1. lead nickel palladium oxide Pb<sub>2</sub>NiPdO<sub>6</sub> (R3, No. 146): r2SCAN+U shifted to the HSE06 gap theoretical absorption onset relative to the band gap 0.05 eV, direct-transition absorption onset at α = 10 × 10⁴ cm⁻¹ 1.32 eV, direct absorption coefficient at 589 nm 18 per μm, theoretical maximum power conversion efficiency of a 0.5 μm thick solar cell from direct absorption 31.0 %
2. T′-Pr2CuO4 (I4/mmm): r2SCAN shifted to the HSE06 gap (remark: 4f levels left out) theoretical absorption onset relative to the band gap 0.76 eV, direct-transition absorption onset at α = 10 × 10⁴ cm⁻¹ 3.09 eV, direct absorption coefficient at 589 nm 0.00 per μm, theoretical maximum power conversion efficiency of a 0.5 μm thick solar cell from direct absorption 3.4 %